{"formula": "Tl2NiMnO6", "sg": "R3", "xc": "r2SCAN+U", "energy of formation [eV per atom]": -1.23}
{"formula": "tetragonal KSnO2F", "sg": "P4/mmm, #123", "xc": "r²SCAN", "energy of formation [eV per atom]": -2.12}
{"formula": "cubic Cu7Al", "sg": "Fm-3m, #225", "xc": "r²SCAN", "energy of formation [eV per atom]": -0.09}
{"formula": "rhombohedral TlAsS2", "sg": "R-3m, #166", "xc": "GGA-PBE", "energy of formation [eV per atom]": -0.19}
{"formula": "Zr4Co4Si7", "sg": "I4/mmm", "xc": "r²SCAN", "energy of formation [eV per atom]": -0.77}
{"formula": "SrBr", "sg": "Ibam", "xc": "r²SCAN", "energy of formation [eV per atom]": -1.65}
{"formula": "cubic NiPtBe2", "sg": "Fm-3m, #225", "xc": "r²SCAN", "energy of formation [eV per atom]": -0.65}
{"formula": "tetragonal Ba2Mn4GeP3", "sg": "P4/mmm, #123", "xc": "r²SCAN", "energy of formation [eV per atom]": -0.89}
{"formula": "orthorhombic Li3Ca4OsN4", "sg": "Cmmm, #65", "xc": "GGA-PBEsol", "energy of formation [eV per atom]": -0.59}
{"formula": "cubic ScRuPdAl", "sg": "F-43m, #216", "xc": "r²SCAN", "energy of formation [eV per atom]": -0.85}
{"formula": "tetragonal LiCuSe", "sg": "P4/nmm, #129", "xc": "r²SCAN", "energy of formation [eV per atom]": -0.77}
{"formula": "MgGeN2", "sg": "R3m", "xc": "PET-OMAD-S (machine-learned potential)", "energy of formation [eV per atom]": -0.49}